Formula & Space group & Functional & Result \\
\hline
KIO3 & Pc & r2SCAN meta-GGA & unit-cell volume 356.0 Å³; number of atoms in the cell 20 \\
Mg6Ge9N16 & #1 & r2SCANh & cell volume 367.0 Å³; number of atoms in the cell 31 \\
Ba3GeS4O & #160 & HSE06 hybrid DFT & cell volume (hexagonal axes, 27 atoms) 777.6 Å³ \\
WMoS2Te2 & #8 & r2SCAN+D3(BJ) & unit cell volume 255.9 Å³; number of formula units Z 2 \\
CuGaI2Br2 & #1 & r2SCAN+rVV10 & volume of the conventional unit cell (6 atoms) 191.0 Å³; volume per atom 31.83 Å³ \\
V2O5 (divanadium pentoxide) & #85 & HSEsol & unit cell volume (Z = 2) 179.1 Å³ \\
(H3O)Cl3·H2O & Pc & r2SCAN meta-GGA & unit cell volume (20 atoms) 300.4 Å³ \\
Ta2HfNbCo6Ga2 & P3m1 & optB88-vdW & volume of the conventional unit cell 160.7 Å³; number of atoms in the cell 12; volume per atom 13.39 Å³ \\